According to GW (G0W0 from r²SCAN), LiNbO3-type ZnGeO3 (R3c) has a theoretical band-gap energy of 4.08 eV. At the r²SCAN+rVV10 level, Ag2InSnS4 (No. 31) shows a theoretical band-gap energy of 0.00 eV.